Computed values

C6H8CdN10O4 in C2/c by r2SCAN+rVV10 → hole density-of-states effective mass 16 mₑ, Nv at 300 K 1.5e+21 per cm³, ΔE(VB1–VB2) 0.00 eV